Calculated properties

Q: What does r2SCAN+U give for MgMn5Cr(PO4)6 in P1?
A: The volume of the unit cell is 449.2 Å³, the number of atoms in the cell is 37 and the volume per atom is 12.14 Å³.

Q: What does PET-OMat-S (machine-learned potential) give for 6H-zinc sulphide?
A: The conventional cell volume is 242.5 Å³ and the number of atoms in the cell is 12.

Q: What does PBE give for Cr5Pt4Ge in P4/m?
A: The volume of the conventional unit cell is 143.2 Å³ and the number of atoms in the cell is 10.

Q: What does HSE06+D3 give for SnCdSe2 in R3m (remark: doubtful: two programs disagree under rev-vdW-DF2)?
A: The unit cell volume (hexagonal axes, Z = 3) is 369.4 Å³ and the volume per atom is 30.78 Å³.

Q: What does MACE-MPA-0 (machine-learned potential) give for Ba2ScNbS6 in Fm-3m?
A: The conventional cell volume is 982.2 Å³ and the number of atoms in the cell is 40.

Q: What does PBEsol give for In3NP2 in P3m1?
A: The unit-cell volume (6 atoms) is 131.4 Å³.

Task: estimate the r2SCAN result for AlB3P2As2 in Cmm2.
Answer: volume of the unit cell 237.9 Å³, number of atoms in the cell 16 and volume per atom 14.87 Å³

Task: estimate the LDA result for NbGeO4 in I-4.
Answer: cell volume V (Z = 2) 236.0 Å³

Q: What does LDA give for potassium lanthanum sulfide in R-3m?
A: The conventional cell volume (hexagonal axes) is 324.6 Å³, the number of atoms in the cell is 12 and the volume per atom is 27.05 Å³.

Task: estimate the r2SCAN result for BaCaMg2Bi4 in Imma.
Answer: unit cell volume 1044 Å³ and number of formula units Z 4

Q: What does BEEF-vdW give for GaAl2BSb4 in Pmm2?
A: The cell volume V is 218.3 Å³ and the number of atoms in the cell is 8.

Q: What does r2SCAN give for MoPt6Cu in P4/mmm?
A: The conventional cell volume (Z = 1) is 118.5 Å³ and the volume per atom is 14.81 Å³.

Q: What does r2SCAN give for HfTi3Si2Ge2 in Pm?
A: The unit cell volume is 127.4 Å³, the number of formula units Z is 1 and the volume per atom is 15.93 Å³.

Q: What does r2SCAN give for K3BaNb2As4 in Cm?
A: The volume of the unit cell (20 atoms) is 631.6 Å³.

Q: What does PBEsol give for BaCO3 in R3m?
A: The unit cell volume (hexagonal axes) is 222.9 Å³ and the number of atoms in the cell is 15.

Task: estimate the GAM result for Cs2USe4 in I4/mmm.
Answer: unit cell volume 565.2 Å³ and number of formula units Z 2